Computed values

compound	symmetry	theory	result
KTl3Cr2O8	P-3m1	r²SCAN shifted to the HSE06 gap	refractive index at long wavelengths 2.14; electronic permittivity 4.60; refractive index at 589 nm 2.25; birefringence at long wavelengths 0.012; birefringence at 589 nm 0.036; Abbe number 14
AgPO2	Pm	HLE17	mean electron mass 0.74 m_e